Crystal	Space group	System	Functional	Result
WZnN₂	P6₃/mmc, No. 194	v(N), host decomposition products as atomic reservoirs	r²SCAN with HSE06 band edges	defect formation energy at the valence band maximum (q = +1) 1.96 eV; defect formation energy at the valence band maximum (q = 0) 2.27 eV; defect formation energy at the valence band maximum (q = -1) 2.74 eV; defect formation energy at the valence band maximum (q = -2) 3.60 eV; defect formation energy at the valence band maximum (q = -3) 4.59 eV
Ge₅SSe₃Te	R3m, No. 160	under an applied pressure of 4 GPa	SevenNet-l3i5 (machine-learned potential)	average volume per atom 21.9 Å^3/atom
Nb2Zn	P4/nmm	-	DFT-r2SCAN	mean density of states in a window of roughly ±0.2 eV centred on EF 0.871 states/eV per atom; isotropically averaged Drude plasma energy 4.352 eV; in-plane Drude plasma frequency 4.660 eV; ωp ∥ c 3.658 eV; orientationally averaged ρλ figure of merit 10.73 10⁻¹⁶ Ω m²; ρ0λ within the basal plane 9.079 10⁻¹⁶ Ω m²
Ca2(CN2)F2	P-3m1	at 300 K	DFT-r2SCAN	cubic-to-harmonic force ratio in percent at classical thermal displacements 17; percent of heat-carrying phonon scattering due to four-phonon processes 24; 100 × κC/(κP + κC) 5
Mg2PdPtH8	C2/m	-	DFT-HSE06	lowest zone-center optical phonon frequency (negative if imaginary) -161.4 cm-1
PtCs₂Br₂F₄	I4/mmm, No. 139	-	r²SCAN+rVV10	ΔE_hull 37 meV atom⁻¹; cohesive energy 3.58 eV per atom; density 5.54 g/cc; ΔEf with SOC -2.013 eV per atom
denningite-type MnCuTe₄O₁₀	-	-	r²SCAN+U and HSE06	ε_inf 3.96; ionic dielectric constant 9.93; RI 1.99; linear birefringence 0.259; normal-incidence reflectivity from ε∞ 0.110; αel 29.2 Å³ per formula unit
SrYGe3	Cmcm	-	DFT-r2SCAN	bare plasma frequency ωpl 2.86 eV; root-mean-square Fermi velocity 4.18 ×10⁵ m/s; resistivity–mean free path product (ρλ) 28.6 ×10⁻¹⁶ Ω m²; smallest principal plasma frequency 2.11 eV; plasma frequency along the direction where it is highest 3.76 eV; product of bulk resistivity and mean free path (ρ0λ) along the optimal axis 17.2 ×10⁻¹⁶ Ω m²
MgK₂Cl₄	I4/mmm, No. 139	n-type carriers	r²SCAN + spin-orbit coupling	S (300 K, doping 1e+18 cm⁻³) -383 μV/K; S (300 K, doping 1e+19 cm⁻³) -194 μV/K; S (300 K, doping 1e+20 cm⁻³) -59 μV/K
Al₃Zn₂Mg₂	C2/m, No. 12	-	DFT-r2SCAN	G 30.7 GPa; elastic modulus 80.2 GPa; Poisson's ratio σ 0.30; density 3.49 g/cc; bulk modulus −V(∂P/∂V) 68.0 GPa; universal anisotropy index A^U 0.41
Zn₂TiY	P4/mmm, No. 123	-	DFT-r2SCAN	magnetic transition temperature (MFA) 144 K; energy span of the magnon dispersion 140 meV; maximum magnon velocity 45 km s⁻¹
Pb₃AsO₄Br₃	R3m, No. 160	-	r²SCAN+rVV10	ΔE_hull 37 meV atom⁻¹; cohesive energy 3.86 eV per atom; density 5.83 g/cc; ΔEf with SOC -1.206 eV per atom